Compound, Method, Remark, Hole barrier from the film into the substrate [eV], Electron barrier from the substrate into the film [eV]
Fm-3m PrN(100)/P63mc AlN(11-20), r²SCAN+rVV10 with HSE06 band edges, 4f levels left out, 0.730, -4.50
"P-4m2 Ga2AsP(112) [zincblende (110)]/P-4m2 AlGaAs2(100) [zincblende (110)], lattice match 4", HSE06, not checked against measurements, 0.04, 0.04
P41212 SiO2(100)/P21/c Ba3As14(010), r²SCAN+rVV10 with HSE06 band edges, -, -3.58, 2.21
R-3m Ca2PI(10-14) on F-43m ZnS(110), r²SCAN+rVV10 with HSE06 band edges, -, 1.25, 0.17